Computed values

Task: estimate the DFT (r2SCAN) result for Al₆B (P3̄m1).
Answer: net moment per formula unit 0.00 μB

Task: estimate the DFT (r2SCAN) result for YBiO₃ (R3c).
Answer: net moment per formula unit 0.00 μB